Q: What does rev-vdW-DF2 give for TaMoSTe3 (P3m1)?
A: The unit-cell volume (6 atoms) is 145.4 Å³.

Task: estimate the DFT (r2SCAN) result for BaAuSi (P2₁3).
Answer: unit-cell volume (Z = 4) 317.9 Å³

Q: What does DFT (PBE) give for γ-brass Au₅Zn₈?
A: The unit-cell volume (52 atoms) is 837.6 Å³ and the volume per atom is 16.11 Å³.

Q: What does r2SCAN+U+rVV10 give for C₆H₁₈N₂O₁₀Te₂V₂ (P2₁/c)?
A: The unit-cell volume (80 atoms) is 740.8 Å³.

Q: What does DFT (PBE) give for O3-type NaCrS₂?
A: The unit-cell volume (hexagonal axes, 12 atoms) is 216.8 Å³ and the volume per atom is 18.06 Å³.

Q: What does DFT (r2SCAN) give for V₂MoIr (P4/mmm)?
A: The unit-cell volume (Z = 1) is 55.72 Å³.

Q: What does DFT (PBEsol) give for Cs2Na2Mg4As3P (I4mm)?
A: The unit-cell volume is 667.0 Å³ and the number of formula units Z is 2.

Task: estimate the r2SCAN+rVV10 result for BiNbO₃ (P2₁).
Answer: unit-cell volume 992.4 Å³ and number of atoms in the cell 60

Q: What does DFT (PBEsol) give for SrInGaO₄ (Imma)?
A: The unit-cell volume is 384.4 Å³, the number of atoms in the cell is 28 and the volume per atom is 13.73 Å³.

Q: What does MS2 give for Ga3Al2B3P8 (P222)?
A: The unit-cell volume is 266.6 Å³ and the number of formula units Z is 1.

Q: What does hybrid DFT (HSE06) give for CuPN2 (I-42d)?
A: The unit-cell volume (16 atoms) is 153.6 Å³.

Task: estimate the PET-OMat-S (machine-learned potential) result for CaCl2-type CaBr₂ (Pnnm).
Answer: unit-cell volume (6 atoms) 206.7 Å³

Q: What does DFT (r2SCAN) give for ZrV2Mn (Immm)?
A: The unit-cell volume (Z = 2) is 117.6 Å³.

Task: estimate the DFT (PBEsol) result for CsNaMg₂Sb₂ (P4mm).
Answer: unit-cell volume (6 atoms) 201.0 Å³ and volume per atom 33.50 Å³

Task: estimate the PET-OMat-S (machine-learned potential) result for CaMgHf₂P₄ (P4/mmm).
Answer: unit-cell volume 155.3 Å³ and number of atoms in the cell 8

Q: What does DFT (PBEsol) give for Pd3Cu3Ga2 (Pmmm)?
A: The unit-cell volume is 105.6 Å³, the number of atoms in the cell is 8 and the volume per atom is 13.20 Å³.